Simulation summary

r2SCAN meta-GGA gives Eu2TbPuO6 (space group C2/m) a unit-cell volume of 306.4 Å³, a number of atoms in the cell of 20 and a volume per atom of 15.32 Å³.